Calculated properties

With DFT-HSE06, we obtain for ditantalum pentoxide (Pm-3m) a total magnetic moment per formula unit of 0.00 μB. Calculations on Cs10LiCu4Nb4AsTe20 (C2) with r2SCAN+rVV10 yield a total spin moment of 0.00 μB/formula unit. With DFT-r2SCAN, we obtain for Mn2Ir4HgGe (R-3m) (remark: another spin order may be lower) a net moment per formula unit of 8.46 μB. With DFT-r2SCAN, we obtain for RhPt7 (Fm-3m) a magnetic moment of 3.25 μB per formula unit. Calculations on FeMnCo2Ni8 (P-31m) with DFT-r2SCAN (remark: another spin order may be lower) yield a total magnetic moment per formula unit of 15.66 μB. Calculations on manganese diboride (P6/mmm) with DFT-PBE (remark: not the ground state) yield a total magnetization of 1.81 μB per formula unit. Calculations on Co2Cu3Al2 (R3m) with r2SCAN+rVV10 (remark: another spin order may be lower) yield a magnetic moment of 3.31 μB/formula unit. Calculations on CaCu5-type ThNi5 with DFT-r2SCAN yield a total spin moment per formula unit of 1.35 μB. Calculations on Zr3Ti2In3 (P63/mcm) with DFT-r2SCAN yield a net magnetic moment of 1.94 μB per formula unit. With DFT-r2SCAN, we obtain for indium(II) sulfide (P31m) a total spin moment of 0.00 μB per formula unit. With r2SCAN+rVV10, we obtain for Mg5SeS4 (R-3m) a net moment per formula unit of 0.00 μB. Calculations on TiVPtS6 (Cm) with MS-B86bl (remark: another spin order may be lower) yield a net moment of 1.00 μB/formula unit. With DFT-PBE, we obtain for K2GeAs2 (Ibam) a magnetic moment per formula unit of 0.00 μB. Calculations on Sr3Mn2O6 (R-3c) with r2SCAN+U yield a total spin moment per formula unit of 2.00 μB. With DFT-PBEsol, we obtain for CaNi5 (P6/mmm) a net moment m per formula unit of 2.08 μ_B. With HSEsol, we obtain for KLaMgTeO6 (I-4) a total magnetic moment of 0.00 μB per formula unit. Calculations on ZnMnTi2O6 (R3) with DFT-r2SCAN yield a total magnetic moment of 0.00 μB per formula unit. Calculations on Zr2PbC MAX phase with DFT-PBEsol yield a magnetic moment per formula unit of 0.00 μB. Calculations on BiFeO (P2/c) with r2SCAN+rVV10 yield a magnetic moment of 0.00 μB per formula unit. With revPBE, we obtain for RhCo4Ag (P-6) (remark: another spin order may be lower) a magnetic moment of 7.97 μB/formula unit. With r2SCAN+U, we obtain for NaFe2F6 (P1) a total magnetization of 1.00 μB per formula unit. Calculations on Ca2Cu2Sn (C2/c) with DFT-r2SCAN yield a net moment of 0.00 μB/formula unit. With DFT-r2SCAN, we obtain for Y2CoCu (P4/mmm) (remark: not the ground state) a total magnetic moment per formula unit of 0.74 μB. Calculations on La2Pd4Cu3 (C2/m) with DFT-r2SCAN yield a total magnetization of 0.00 μB per formula unit.